First-principles data

ordered La4Si0.5Ge2.5 (space group #82) | DFT-LDA | density of states N(E) averaged over approximately EF ± 0.4 eV: 0.586 states/eV per atom
Ti5Si (space group #65) | HISS | density of states N(E) averaged over approximately EF ± 0.4 eV: 0.603 states/eV per atom
Mg5FeNi2O8 (space group #123) | r2SCAN+rVV10 (remark: not the ground state) | density of states N(E) averaged over approximately EF ± 0.4 eV: 0.127 states/eV per atom | spin polarization near EF: -98.72 % | largest atomic spin magnetic moment: 3.634 Bohr magnetons
LaNiO3 (space group #167), substitutional vanadium on the lanthanum site, on 1 of 8 sublattice sites | r²SCAN (remark: doubtful) | density of states N(E) averaged over approximately EF ± 0.4 eV: 0.134 states/eV per atom | total magnetic moment per cell: 10 Bohr magnetons | largest atomic spin magnetic moment: 1.318 Bohr magnetons
ordered HgSi0.25Ge0.75Te (space group #156), -0.75% biaxial strain parallel to (0001) | r²SCAN | density of states N(E) averaged over approximately EF ± 0.4 eV: 0.177 states/eV per atom | strain-induced change in total energy: 0.531 meV atom⁻¹ | average of the two in-plane principal stresses (tension taken as positive): -0.259 GPa
Zr2TiV3O2 (space group #44) | r²SCAN | density of states N(E) averaged over approximately EF ± 0.4 eV: 0.803 states/eV per atom | highest zone-center phonon frequency of the computed cell: 510.7 cm⁻¹
Y6Rh2Al5SnGe4 (space group #38) | r²SCAN | density of states N(E) averaged over approximately EF ± 0.4 eV: 0.348 states/eV per atom
B3N2As (space group #156), substitutional tellurium on the arsenic site (site 2 of 2), on 1 of 8 sublattice sites | GFN1-xTB (tight binding) | density of states N(E) averaged over approximately EF ± 0.4 eV: 0.182 states/eV per atom
Sc3ZnAl3Ge2 (space group #157), neutral aluminum self-interstitial, 27-atom simulation cell | HSEsol | density of states N(E) averaged over approximately EF ± 0.4 eV: 0.355 states/eV per atom
cubic ZrC, substitutional cadmium on the zirconium site, dopant: Cd, 25% | MGGAC | density of states N(E) averaged over approximately EF ± 0.4 eV: 0.297 states/eV per atom
ordered Nb3Al0.5Ga0.5 (space group #200) | MS0 | density of states N(E) averaged over approximately EF ± 0.4 eV: 1.170 states/eV per atom | Nb3Al–Nb3Ga mixing energy (Pm-3n endmembers as reference): -2.490 meV atom⁻¹
CaLa2In (space group #123), neutral lanthanum antisite on the indium site, 32-atom simulation cell | TASK | density of states N(E) averaged over approximately EF ± 0.4 eV: 0.896 states/eV per atom